Computed values

- orthorhombic Pb$_4$SnS$_3$Se$_2$ (Imm2): revPBE0 unit-cell volume (Z = 2) 562.5 Å³, volume per atom 28.13 Å³
- trigonal GaCu (P3m1): MACE-MPA-0 (machine-learned potential) unit-cell volume 87.06 Å³, number of atoms in the cell 6
- orthorhombic Hf$_2$ZrNbO$_8$ (Amm2): MACE-MPA-0 (machine-learned potential) unit-cell volume 270.5 Å³, number of atoms in the cell 24, volume per atom 11.27 Å³
- rhombohedral Rb$_3$K$_2$CuAsP (R3m): WC unit-cell volume (hexagonal axes) 746.8 Å³, number of formula units Z 3
- tetragonal NbNi (P4/mmm): HSE06 unit-cell volume (2 atoms) 27.81 Å³, volume per atom 13.90 Å³
- monoclinic Ba$_8$Au$_5$ (C2/m): r²SCAN unit-cell volume (Z = 2) 1194 Å³, volume per atom 45.92 Å³
- tetragonal Ba$_2$Li$_3$Se$_2$Te$_2$ (I4/mmm): PET-OMAD-S (machine-learned potential) unit-cell volume (Z = 2) 485.8 Å³
- Sc3Se3S (Cm): r²SCAN+rVV10 unit-cell volume 914.3 Å³, number of atoms in the cell 42
- cubic KLiTi$_4$O$_8$ (F$\bar{4}$3m): PBE unit-cell volume (56 atoms) 676.8 Å³, volume per atom 12.09 Å³
- tetragonal Rb$_2$PbCdCl$_6$ (P4/mmm): PET-MAD-S 1.6 (machine-learned potential) unit-cell volume 323.5 Å³, number of atoms in the cell 10, volume per atom 32.35 Å³
- tetragonal SrBe$_2$PAs (I4mm): PET-OMAD-S (machine-learned potential) unit-cell volume (10 atoms) 171.4 Å³, volume per atom 17.14 Å³
- orthorhombic HfTa$_5$ (Cmmm): r²SCAN unit-cell volume 223.7 Å³, number of formula units Z 2, volume per atom 18.64 Å³
- orthorhombic Na$_4$Be$_4$AsP$_3$ (Imm2): r²SCAN unit-cell volume 418.9 Å³, number of atoms in the cell 24, volume per atom 17.46 Å³
- tetragonal ScAsS (P4/nmm): r²SCAN+D3(BJ)-ATM unit-cell volume 107.2 Å³, number of atoms in the cell 6
- monoclinic AgAuTe$_2$ (C2/m): r²SCAN unit-cell volume 219.5 Å³, number of atoms in the cell 8
- trigonal W$_4$SSe$_7$ (P3m1): PET-OMAD-S+D3(BJ) (machine-learned potential) unit-cell volume 222.3 Å³, number of formula units Z 1
- trigonal ScInAlN$_3$ (P3m1): SevenNet-0 (machine-learned potential) unit-cell volume 66.49 Å³, number of formula units Z 1
- monoclinic Mg$_4$Zn$_3$CdSe$_8$ (C2): MACE-MPA-0 (machine-learned potential) unit-cell volume 838.2 Å³, number of atoms in the cell 32, volume per atom 26.19 Å³
- tetragonal CaMnSn (P4/nmm): PET-OMat-S (machine-learned potential) unit-cell volume (Z = 2) 152.3 Å³
- cubic Ru$_3$Pd (Pm$\bar{3}$m): PBEsol unit-cell volume 54.42 Å³, number of atoms in the cell 4
- CrVO4-type TiPO4 (Cmcm): r²SCAN+U unit-cell volume (24 atoms) 270.7 Å³
- cubic Li$_3$Tl (Fm$\bar{3}$m): HSE06 unit-cell volume (16 atoms) 294.8 Å³
- Al$_4$Cu$_2$CoIr (Cmm2): PET-OMat-S (machine-learned potential) unit-cell volume 209.8 Å³, number of atoms in the cell 16
- orthorhombic Li$_2$Sn$_2$O$_5$ (Ccc2): rigid-ion Morse (force field) unit-cell volume (Z = 4) 565.2 Å³, volume per atom 15.70 Å³